According to r2SCAN, Pt<sub>5</sub>Li<sub>4</sub>O<sub>12</sub> (space group C2/c, monoclinic) has a unit cell volume (Z = 4) of 944.2 Å³ and a volume per atom of 11.24 Å³. At the SevenNet-0 (machine-learned potential) level, IrV<sub>2</sub>Ti (space group F-43m, cubic) shows a unit-cell volume of 228.5 Å³ and a number of formula units Z of 4.